Calculated properties

Formula  Space group  Theory  Result
CaLaAg2As2  P-3m1  PBEsol  cell volume V (6 atoms) 133.8 Å³
BaVO3  Cmmm  PET-OMAD-S (machine-learned potential)  cell volume V 118.6 Å³; number of atoms in the cell 10
Tl$_{2}$Na$_{2}$OBr$_{2}$  I4/mmm, no. 139  PBE+D3(BJ)  cell volume V (14 atoms) 403.8 Å³; volume per atom 28.84 Å³
Ba$_{2}$TiPbO$_{6}$  P4/mmm, no. 123  AM05  cell volume V 140.8 Å³; number of atoms in the cell 10